- Ag1 Ca2 P2 Pd1 (space group P-6m2, hexagonal): DFT (PBEsol) volume of the unit cell (6 atoms) 119.1 Å³